When Nb4Rh5Bi5 (space group I-4) is calculated with r2SCAN meta-GGA, the theoretical bandgap energy is 0.84 eV.
We ran r2SCAN+rVV10 on Sr2SnC3 (space group P21/m) and found that its theoretical bandgap energy is 0.00 eV.
We ran HSE06 hybrid DFT on PtB2S4O16 (space group P-1) and found that its theoretical bandgap energy is 4.48 eV.
We ran HSE06 hybrid DFT on Ce2CrN3 (space group Immm) and found that its theoretical bandgap energy is 0.00 eV.
We ran HSE06 hybrid DFT on Ti9Te16 (space group P2/m) and found that its theoretical bandgap energy is 0.00 eV.
When InGaW6Te6 (space group P-6) is calculated with r2SCAN meta-GGA, the theoretical bandgap energy is 0.00 eV.
When ThSn2F8 (space group C2/m) is calculated with HSE06 hybrid DFT, the theoretical bandgap energy is 5.53 eV.
We ran r2SCAN meta-GGA on Cs2KRbSe6 (space group Cm) and found that its theoretical bandgap energy is 1.08 eV.